Simulation summary

- Al2NP (P3m1): DFT (r2SCAN) volume of the unit cell (8 atoms) 119.7 Å³
- SnRh4As (No. 166): PET-OMat-S (machine-learned potential) conventional cell volume (hexagonal axes, Z = 3) 309.8 Å³
- HgCdSeTe (R3m): SevenNet-l3i5+D3(BJ) (machine-learned potential) volume of the unit cell (hexagonal axes) 384.2 Å³, number of formula units Z 3
- TaYN2 (No. 194): DFT (PBEsol) conventional cell volume 94.59 Å³, number of formula units Z 2
- NiCsBr3 (No. 194): DFT (r2SCAN) unit-cell volume (Z = 2) 311.4 Å³, volume per atom 31.14 Å³
- Zn2RhSc3 (No. 65): DFT (r2SCAN) unit cell volume 213.5 Å³, number of formula units Z 2, volume per atom 17.79 Å³
- AgBa5 (No. 123): DFT (r2SCAN) volume of the conventional unit cell (Z = 1) 328.1 Å³
- β-Ga2O3: B3LYP volume of the unit cell 216.2 Å³, number of atoms in the cell 20
- Mg5Zn2AlSbTe7 (Pmm2): r2SCAN+rVV10 unit cell volume (16 atoms) 503.4 Å³, volume per atom 31.46 Å³
- B5P2AsSb2 (No. 5): MACE-MPA-0 (machine-learned potential) conventional cell volume (20 atoms) 293.3 Å³
- Nb2SbSe2 (No. 11): r2SCAN+rVV10 volume of the unit cell 215.3 Å³, number of formula units Z 2, volume per atom 21.53 Å³
- L12 Au3Pt (No. 221): DFT (PBEsol) cell volume 65.86 Å³, number of formula units Z 1
- antifluorite Mg2Ge: DFT (PBE) volume of the unit cell 264.0 Å³, number of atoms in the cell 12
- barite-type TlO4Cl: MACE-MPA-0 (machine-learned potential) unit cell volume 443.7 Å³, number of atoms in the cell 24
- SrCa2SnTe4 (Pmm2): DFT (r2SCAN) cell volume V 272.8 Å³, number of formula units Z 1
- RhZr (No. 62): hybrid DFT (HSE06) unit cell volume (Z = 4) 143.1 Å³